{"compound": "Bi1 O1 P1 Sr4", "space_group": "I4mm, no. 107", "method": "vdW-DF-cx", "unit cell volume [Å³]": 403.5, "number of atoms in the cell": 14}
{"compound": "B1 thorium(IV) carbide", "method": "DFT-PBEsol", "unit cell volume [Å³]": 148.7, "number of atoms in the cell": 8}
{"compound": "CoAlF6", "space_group": "R-3", "method": "PET-OMat-S (machine-learned potential)", "unit cell volume (hexagonal axes, Z = 3) [Å³]": 286.3}
{"compound": "Cd1 Ge2", "space_group": "R-3m, no. 166", "method": "DFT-PBEsol", "remark": "doubtful", "unit cell volume (hexagonal axes) [Å³]": 197.7, "number of formula units Z": 3, "volume per atom [Å³]": 21.96}
{"compound": "O11 Ta2 W2", "space_group": "R-3m, no. 166", "method": "r²SCAN+D3(BJ)", "unit cell volume (hexagonal axes) [Å³]": 694.9, "number of formula units Z": 3}
{"compound": "cinnabar mercury(II) telluride", "method": "BLYP", "unit cell volume [Å³]": 215.8, "number of atoms in the cell": 6}
{"compound": "C1 Cr2 Ir2", "space_group": "R-3m, no. 166", "method": "vdW-DF2", "unit cell volume (hexagonal axes, Z = 3) [Å³]": 185.9, "volume per atom [Å³]": 12.39}
{"compound": "As1 Ga3 Sb2", "space_group": "P3m1, no. 156", "method": "DFT-PBEsol", "unit cell volume (6 atoms) [Å³]": 159.6}